Task: estimate the r2SCAN result for the (100) face of Ti3TaN4 (titanium tantalum nitride) in Pm-3m, #221 (remark: on the TiTaN2 side of (100), O next to Ta, H to N).
Answer: energy of H2O's fragments side by side in r2SCAN -0.82 eV